Calculated properties

compound & space group & case & method & n-type conductivity mass at 300 K and a doping level of 10²⁰ cm⁻³ [m_0] & n-type Fermi surface complexity factor N_v*K* at 10²⁰ cm⁻³ and 300 K & doping-optimised n-type power factor along the most favourable axis at 300 K for a 10 fs scattering time [μW/(cm K²)] & hole conductivity effective mass m*_c (p = 10²⁰ cm⁻³, T = 300 K) [m_0] & N_v*K* for holes (p = 10²⁰ cm⁻³, T = 300 K) & maximum p-type power factor along the best axis at 300 K (τ = 10 fs) [μW/(cm K²)] \\
\hline
KZn4AsP2 & R-3m & temperature: 300, doping: 20 & r2SCAN & 0.33 & 14.7 & 48.0 & 0.70 & 1.5 & 9.6 \\
zinc-blende HgO & - & temperature: 300, doping: 20 & r2SCAN & 1.48 & 2.6 & 11.7 & 1.92 & 3.7 & 19.1 \\